compound  symmetry  case  theory  result
RhSn2  I4/mcm  Pd substituting for Rh, 1 in 8  r2SCAN  substitutional energy 0.2 eV
Rb2ReClF5  I4mm  -  r2SCAN  size of the spin moment per rhenium atom with spin-orbit interaction included 1.40 Bohr magnetons
K2IrOs3O12  C2  189Os Mössbauer spectrum  r2SCAN  mean isomer shift δ (vs. ¹⁸⁹Ir source) -0.74 mm/s
FeAl7W8O32  Cm  -  r2SCAN+U  mass density 7.69 g/cc; energy above the convex hull of competing phases 15 meV atom⁻¹
Sr2AgAu3Ge4  P-4m2  -  r2SCAN  reflectivity for light of wavelength 450 nm 36 %; reflectivity for light of wavelength 550 nm 48 %; reflectivity for light of wavelength 633 nm 61 %; reflectivity for light of wavelength 650 nm 62 %
Y6NiS5  C2/m  -  r2SCAN  average net Bader charge per Y atom 1.73 e; average net Bader charge per Ni atom -2.31 e; average net Bader charge per S atom -1.61 e
Y3As2Bi  P-3m1  (0001) in-plane biaxial strain of +0.8%  PET-OMat-S (machine-learned potential)  softest optical mode frequency at q = 0 (negative if unstable) 77.33 cm⁻¹
In2(BF4)F  Cm  -  r2SCAN+rVV10  hole effective mass along the a axis 0.071 m0; mh* along b 34 m0
Cu3AsO4  P-43m  -  r2SCAN  CIE L* 49; a* -7; colour coordinate b* 3; C*ab 8
PdGeSeS2  C2/m  point defect F_Se  r2SCAN+rVV10 with HSE06 band edges  unpaired electron count at charge +1 0.00; unpaired electron count at charge 0 1; unpaired electron count at charge -1 0.00
HfZr3S8  R-3m  -  r2SCAN+rVV10  V/N 23 Å³/atom
tetragonal ZnGeAs2(110) on top of cubic CdTe(110)  -  -  r2SCAN+rVV10 with HSE06 band edges  VBO (film − the substrate) 0.497 eV; CBO (film − the substrate) 0.227 eV